| crystal | space group | system | functional | remark | result | measured |
|---|---|---|---|---|---|---|
| tetragonal Cs2PbSi | P-42c, #112 | - | r2SCAN | - | calculated smallest direct gap 1.19 eV | - |
| monoclinic C12H14CuO7P2 | C2/c, #15 | - | HSE06 | - | calculated smallest direct gap 3.79 eV | - |
| monoclinic AgO4Te | P2_1/c, #14 | - | r2SCAN | - | calculated smallest direct gap 0.27 eV; calculated SOC-corrected band gap 0.16 eV | - |
| trigonal Ca3Cr2H12 | P-3m1, #164 | - | HSE06 | - | calculated smallest direct gap 4.07 eV | - |
| jeppeite (K2O13Ti6) | - | with r2SCAN cell and atomic positions | r2SCAN0 | - | calculated smallest direct gap 5.62 eV | band gap = 3.5 eV (powder) |
| monoclinic C3H6N7NaO2 | C2/c, #15 | - | HSE06 | - | calculated smallest direct gap 5.52 eV; calculated SOC-corrected band gap 5.52 eV | - |
| orthorhombic Ba2InSbSe5 | Cmc2_1, #36 | geometry optimized at the r²SCAN+rVV10 level | PBE0 | - | calculated smallest direct gap 2.65 eV | - |
| Cs3Ho2ScTe6 | C2/m | - | HSE06 | 4f levels left out | calculated smallest direct gap 2.43 eV; calculated SOC-corrected band gap 1.46 eV; calculated direct gap Eg,dir with spin-orbit coupling included 2.14 eV | - |
| monoclinic O11Sc2Si4 | C2/c, #15 | - | r2SCAN | - | calculated smallest direct gap 5.27 eV | - |
| K2NaCrO4 | I-4 | - | HSE06 | - | calculated smallest direct gap 2.67 eV | - |
| triclinic CaH4O8P2 | P-1, #2 | - | r2SCAN | - | calculated smallest direct gap 5.90 eV | - |
| Na2YbCdSb2 | Pmc21 | - | HSE06 | - | calculated smallest direct gap 0.84 eV; calculated SOC-corrected band gap 0.65 eV; calculated direct gap Eg,dir with spin-orbit coupling included 0.65 eV | - |
| monoclinic C32H30Cl2N6Pd | C2, #5 | - | HSE06 | - | calculated smallest direct gap 4.42 eV; calculated SOC-corrected band gap 4.36 eV | - |
| orthorhombic BClMg2N2 | Pbca, #61 | - | HSE06 | - | calculated smallest direct gap 5.09 eV; calculated SOC-corrected band gap 5.06 eV | - |
| Tl2MnGaO6 | P1 | - | HSE06 | - | calculated smallest direct gap 1.25 eV; calculated SOC-corrected band gap 1.25 eV | - |
| orthorhombic CuO4S | Pban, #50 | - | HSE06 | - | calculated smallest direct gap 3.45 eV | - |
| CsRb3Mg2Sn2 | Pm | - | HSE06 | - | calculated smallest direct gap 0.68 eV; calculated SOC-corrected band gap 0.50 eV; calculated direct gap Eg,dir with spin-orbit coupling included 0.68 eV | - |
| cubic Cs2F6KLu | Fm-3m, #225 | - | r2SCAN | - | calculated smallest direct gap 6.33 eV | - |
| monoclinic K2Se4TlU | P2/m, #10 | - | r2SCAN+rVV10 | - | calculated smallest direct gap 0.63 eV; calculated SOC-corrected band gap 0.31 eV | - |
| monoclinic O6SrV2 | C2/c, #15 | - | HSE06 | - | calculated smallest direct gap 4.85 eV; calculated SOC-corrected band gap 4.79 eV | - |
| triclinic Mn3O12Se4 | P-1, #2 | - | HSE06 | - | calculated smallest direct gap 1.97 eV | - |
| orthorhombic GeLa2O2S3 | Pnma, #62 | - | r2SCAN | - | calculated smallest direct gap 2.98 eV | - |
| tetragonal BaF11LiZr2 | I4/m, #87 | - | HSE06 | - | calculated smallest direct gap 8.30 eV; calculated SOC-corrected band gap 8.30 eV | - |
| sternbergite (AgFe2S3) | Cmce | - | HSE06 | - | calculated smallest direct gap 2.21 eV | - |